First-principles data

formula, space group, functional, remark, magnetic moment [μB per formula unit]
orthorhombic MgPb2O3, #62, r2SCAN, -, 0.00
tetragonal CrB, -, r2SCAN, the magnetic order is undecided, 0.00
trigonal GaCuRbF6, #149, MS-B86bl, another spin order may be lower, 1.00
trigonal Zr6ON6, #156, r2SCAN, -, 0.00
Ca2SiO4, Pna21, r2SCAN, -, 0.00
trigonal Sc2OCl, #164, r²SCAN+rVV10, -, 0.00
monoclinic AlAcN2, #14, r2SCAN, -, 0.00
rhombohedral Al3FeTiZr, #160, r2SCAN, doubtful; another spin order may be lower, 1.41
orthorhombic GeSbSe, #52, r²SCAN+rVV10, -, 0.00
tetragonal Re5Ta2GeB2, #127, r2SCAN, -, 0.00
tetragonal PtNiK2F6, #83, r²SCAN+U, -, 0.00
orthorhombic CrPb3O6, #36, r²SCAN+U, -, 0.00
cubic SnY3C, #221, r²SCAN+rVV10, -, 0.00
monoclinic SrPb3Fe4O16B4, #6, r²SCAN+U+rVV10, -, 0.00
AuCd-type PtMo, -, PBE, -, 0.00
cubic perovskite URbO3, -, r²SCAN+U, -, 0.00
tetragonal TiCaN2, #129, r2SCAN, -, 0.00
1T-HfTe2, #164, r²SCAN+rVV10, -, 0.00
tetragonal Sr2Rb4Sb2O, #139, PBEsol, -, 0.00
orthorhombic PdMn2Ba6Te3O18, #71, r²SCAN+U, the magnetic order is undecided, 8.00
tetragonal Mg3NiMn2, #123, PBEsol, another spin order may be lower, 6.42
rhombohedral GaPdBa2, #160, rev-vdW-DF2, -, 0.00
cubic Mn2CaSrO6, #225, PBE, not the ground state, 6.0
cubic Pd3YSe4, #223, r2SCAN, -, 0.00
tetragonal W5SrGe3, #123, r2SCAN, -, 0.00
rhombohedral BaGeF6, #166, r²SCAN+rVV10, -, 0.00
orthorhombic TiZr, #62, r2SCAN, -, 0.00
γ′-Co4N, -, SCAN, -, 6.61
rhombohedral Fe17Lu2, #166, r2SCAN, -, 42.95
orthorhombic FeLa3O6, #36, r²SCAN+U, -, 5.0
Li4AlSbO6, C2, r2SCAN, -, 0.00
yttrium aluminum garnet (Al5Y3O12), -, HSE06, -, 0.00